## In2Ga4As5Sb [P3m1]
DFT (r2SCAN) results
conventional cell volume: 308.2 Å³
number of formula units Z: 1

## VFe3Si2 [C2/m]
DFT (r2SCAN) results
conventional cell volume (12 atoms): 129.4 Å³
volume per atom: 10.78 Å³

## GaAlNSb [R3m]
rev-vdW-DF2 results
conventional cell volume (hexagonal axes): 222.8 Å³
number of atoms in the cell: 12

## Cs2AgTcBr6 [Fm-3m]
DFT (r2SCAN) results
conventional cell volume: 1266 Å³
number of atoms in the cell: 40

## Al3PBi2 [P3m1]
r2SCAN+D3(BJ)-ATM results
conventional cell volume (6 atoms): 165.5 Å³
volume per atom: 27.58 Å³

## TaGe2 [I4/mcm]
vdW-DF3-opt2 results
conventional cell volume: 215.2 Å³
number of formula units Z: 4

## ZrCoPd2 [P4_2/mmc]
DFT (r2SCAN) results
conventional cell volume (8 atoms): 124.6 Å³
volume per atom: 15.57 Å³

## Pd5Mn [Cmmm]
optB86b-vdW results
conventional cell volume: 176.5 Å³
number of atoms in the cell: 12

## NaSrSb [F-43m]
PBEsol+D3 results
conventional cell volume (Z = 4): 424.1 Å³

## In3YSb2Se6 [Cm]
DFT (r2SCAN) results
conventional cell volume (Z = 2): 711.1 Å³
volume per atom: 29.63 Å³

## PbNbCSn [P3m1]
rev-vdW-DF2 results
conventional cell volume (Z = 3): 263.1 Å³

## SnO2 [Fd-3m]
DFT (PBE) results
conventional cell volume: 708.6 Å³
number of atoms in the cell: 24

## orthorhombic K3SbS4
DFT (r2SCAN) results
conventional cell volume (32 atoms): 942.1 Å³

## ordered AuInTe0.5Se1.5 [C2]
r2SCAN+rVV10 results
conventional cell volume: 443.4 Å³
number of atoms in the cell: 16

## Cs3TlF6 [R-3c]
DFT (r2SCAN) results
conventional cell volume (hexagonal axes, 60 atoms): 1490 Å³

## rock-salt PbSe [Fm-3m]
DFT (PBE) results
conventional cell volume (Z = 4): 240.4 Å³
volume per atom: 30.05 Å³

## Mg2LaCd3 [Amm2]
TM results
conventional cell volume: 285.8 Å³
number of formula units Z: 2
volume per atom: 23.82 Å³

## hcp Ag [P63/mmc]
DFT (r2SCAN) results
conventional cell volume: 34.65 Å³
number of atoms in the cell: 2
volume per atom: 17.33 Å³

## Sc3Cu4Sn2 [P-62m]
DFT (r2SCAN) results
conventional cell volume: 160.3 Å³
number of atoms in the cell: 9
volume per atom: 17.81 Å³

## MgSi7C7 [P3m1]
DFT (PBEsol) results
conventional cell volume (15 atoms): 165.4 Å³

## Os2Ir3PtBe3 [I4mm]
DFT (r2SCAN) results
conventional cell volume: 215.3 Å³
number of atoms in the cell: 18
volume per atom: 11.96 Å³

## Na8Ti5O14 [P-1]
DFT (r2SCAN) results
conventional cell volume: 628.6 Å³
number of formula units Z: 2

## VNb3P4 [Pmm2]
DFT (PBE) results
conventional cell volume (Z = 1): 123.6 Å³

## fcc Al
DFT (LDA) results
conventional cell volume: 62.52 Å³
number of atoms in the cell: 4

## TiTaAl2 [Pmmm]
DFT (LDA) results
conventional cell volume: 62.35 Å³
number of formula units Z: 1
volume per atom: 15.59 Å³

## CaYAg2Sn2 [P-3m1]
DFT (r2SCAN) results
conventional cell volume (Z = 1): 147.4 Å³

## TmMn2O6 [P-31m]
DFT (r2SCAN) results
conventional cell volume (Z = 1): 97.74 Å³

## LaYInZn [F-43m]
mBEEF results
conventional cell volume (16 atoms): 432.5 Å³
volume per atom: 27.03 Å³

## LuYSc2O6 [P4/mmm]
SevenNet-0 (machine-learned potential) results
conventional cell volume (10 atoms): 128.9 Å³

## Hg3SSe2 [I-4m2]
DFT (PBE) results
conventional cell volume: 356.6 Å³
number of atoms in the cell: 12

## ordered GaSb0.75P0.25 [P-43m]
DFT (LDA) results
conventional cell volume: 204.5 Å³
number of atoms in the cell: 8

## DyPdPb [P-62m]
DFT (r2SCAN) results
conventional cell volume (9 atoms): 202.0 Å³